DFT results

Crystal  Symmetry  Case  Functional  Theoretical band gap [eV]
Ba$_{3}$WN$_{4}$  Pbca, no. 61  -  HSE06  2.9
Ag$_{3}$PbBr$_{2}$F$_{6}$  C2/m, no. 12  -  HSE06  0.0
LaAgO$_{2}$  R-3m, no. 166  -  r²SCAN  3.3
Mg$_{3}$IrCu  Cmcm, no. 63  -  optB86b-vdW  0.0
NiAgCu2Al6  P3m1  (11-20) surface, 8.3 Å film  HSE06  0.0
TlCuPuSe$_{3}$  Cmcm, no. 63  -  HSE06  0.6
In$_{4}$Al$_{3}$P$_{6}$Sb  Cm, no. 8  -  HSE06  1.8
Zn$_{5}$OS$_{4}$  I-4m2, no. 119  -  HSE06  2.8
La$_{2}$Zr$_{2}$O$_{7}$  Fd-3m, no. 227  -  HSE06  5.6
RbAu$_{3}$Si  R3m, no. 160  (11-20) surface, film 13.6 angstroms in thickness  GGA-PBEsol  0.0
Hg$_{2}$Cd$_{2}$ZnTe$_{5}$  Cm, no. 8  -  G0W0 with spin-orbit coupling  0.7
BaS$_{3}$O$_{9}$  P2$_{1}$, no. 4  -  r²SCAN  3.4
AlGaN$_{2}$  P3m1, no. 156  superlattice with a 3 + 3 repeat  DD-RSH-CAM  4.7
C$_{13}$H$_{11}$CuNO$_{4}$  Cc, no. 9  -  r2SCAN+rVV10  1.9
NaPd$_{2}$  Fd-3m, no. 227  -  HISS  0.0
Na3SeO4F  P-43m  -  WC  4.1